Simulation summary

caesium tellurate (Pnma) by DFT-r2SCAN -> volume 23.9 Å³/atom
BaCrSe2F (P21/m), at 600 K by DFT-r2SCAN -> a-axis lattice thermal conductivity of a single 100 nm grain 0.83 W/(m·K), lattice contribution to the thermal conductivity along b within one grain of size 100 nm 1.7 W/(m·K), lattice thermal conductivity κL of an individual 100 nm crystallite along the c axis 0.60 W/(m·K)